crystal & space group & theory & remark & result \\
\hline
Sc3Te2S2 & C2/m & HSE06 hybrid DFT & - & cell volume V 330.2 Å³; number of atoms in the cell 14; volume per atom 23.58 Å³ \\
Ca2ThS3 & P4/nmm & r2SCAN meta-GGA & - & cell volume V (Z = 2) 278.3 Å³ \\
ScSbO4 & I-4 & DFT (PBEsol) & - & cell volume V (Z = 2) 317.4 Å³ \\
NaAlAsH & P63mc & r2SCAN meta-GGA & - & cell volume V (Z = 2) 148.7 Å³; volume per atom 18.58 Å³ \\
ZnS & P3m1 & r2SCAN meta-GGA & - & cell volume V 391.0 Å³; number of formula units Z 10; volume per atom 19.55 Å³ \\
Te4AsP3S2 & Cm & PET-OMAD-S+D3(BJ) (machine-learned potential) & doubtful: it relaxed to a cell whose proportions differ from the given one's by over 8% & cell volume V 431.7 Å³; number of formula units Z 2; volume per atom 21.58 Å³ \\
CaYCuZn & P4mm & r2SCAN meta-GGA & - & cell volume V 90.04 Å³; number of atoms in the cell 4 \\
SrTiF6 & R-3m & DFT-LDA & - & cell volume V (hexagonal axes) 289.7 Å³; number of formula units Z 3 \\